First-principles data

* HfZrTi2Fe4Ir4Ga4 in I-42m: r2SCAN meta-GGA cell volume V 446.0 Å³, number of atoms in the cell 32
* Rb2LiYI6 in Fm-3m: WC cell volume V (40 atoms) 1622 Å³, volume per atom 40.54 Å³
* GeSi₃ in P2/m: GFN1-xTB (tight binding) cell volume V 180.5 Å³, number of atoms in the cell 8
* C8H10 in P21/c: r²SCAN+D3(BJ) cell volume V 608.6 Å³, number of formula units Z 4
* Ti₄Al₃Si₅ in Cm: MACE-MPA-0 (machine-learned potential) cell volume V (24 atoms) 355.0 Å³, volume per atom 14.79 Å³
* Ta₅FeRu₄ in P4/mmm: r2SCAN meta-GGA cell volume V (Z = 1) 155.3 Å³
* InGa2AlP4 in I-42m: r2SCAN meta-GGA cell volume V 345.1 Å³, number of formula units Z 2
* zirconium tetrachloride in P2/c: revPBE+D3 cell volume V (Z = 2) 271.3 Å³, volume per atom 27.13 Å³
* 6H-cadmium iodide in P3m1: PBE+D3(BJ) cell volume V (9 atoms) 318.7 Å³, volume per atom 35.42 Å³
* CuGaSi in P4/nmm: PET-OMat-S (machine-learned potential) cell volume V (Z = 2) 96.64 Å³
* Gd2UO6 in P-3m1: r2SCAN meta-GGA cell volume V 118.5 Å³, number of atoms in the cell 9
* NiAs-type vanadium phosphide: r²SCAN+rVV10 cell volume V (Z = 2) 55.36 Å³
* Ba₃PdAs₂ in Pnma: r2SCAN meta-GGA cell volume V 768.7 Å³, number of atoms in the cell 24, volume per atom 32.03 Å³
* Y₂SbBr₂ in P-3m1: r²SCAN+rVV10 cell volume V 152.3 Å³, number of atoms in the cell 5
* Na5Cu3Au2O10 in C2/m: r²SCAN+rVV10 cell volume V (Z = 2) 480.0 Å³
* BeB₂O₄ in Cc: r2SCAN meta-GGA cell volume V 397.6 Å³, number of atoms in the cell 56, volume per atom 7.100 Å³
* Co₄Pt₃ in I4/mmm: r2SCAN meta-GGA cell volume V 180.2 Å³, number of formula units Z 2
* HfTiSn₂ in P4/mmm: DFT (PBEsol) cell volume V (4 atoms) 80.44 Å³
* Ta₂HfSi₆ in C222: DFT (PBEsol) cell volume V (Z = 2) 265.0 Å³
* Li-aegirine (LiFeSi₂O₆) in C2/c: r²SCAN+rVV10 (remark: not the ground state) cell volume V 414.7 Å³, number of atoms in the cell 40
* CdMg₄O₅ in I-4m2: DFT (PBEsol) cell volume V (20 atoms) 254.0 Å³
* SrMg₂Sb₂ in P-3m1: r2SCAN meta-GGA cell volume V (Z = 1) 151.9 Å³, volume per atom 30.39 Å³
* ScVAs in I4/mmm: r2SCAN meta-GGA cell volume V 198.0 Å³, number of atoms in the cell 12
* α-germanium nitride: PET-MAD-S 1.6 (machine-learned potential) cell volume V (Z = 4) 346.1 Å³
* ScLiH₂F₂ in R3m: SevenNet-l3i5+D3(BJ) (machine-learned potential) cell volume V (hexagonal axes) 187.0 Å³, number of formula units Z 3, volume per atom 10.39 Å³
* KPbBr3 in Pnma: SCAN cell volume V 660.1 Å³, number of atoms in the cell 20
* HfZrV₂N₄ in P4/mmm: MACE-MPA-0 (machine-learned potential) cell volume V (8 atoms) 84.98 Å³
* K₂Al₂V₂O₉ in P-3m1: r²SCAN+U cell volume V 238.4 Å³, number of formula units Z 1
* MgZr2Pt4Zn in R-3m: r²SCAN+SOC cell volume V (hexagonal axes, 24 atoms) 405.4 Å³
* rock-salt indium nitride: r2SCAN meta-GGA cell volume V (Z = 4) 101.4 Å³
* CuGaSi₂AsP₃ in P1: r²SCANh cell volume V (Z = 1) 151.4 Å³
* Sr₈Ca₈Y₇Ru₈O₄₅(BO₃) in P1: r2SCAN meta-GGA cell volume V 1052 Å³, number of atoms in the cell 80, volume per atom 13.15 Å³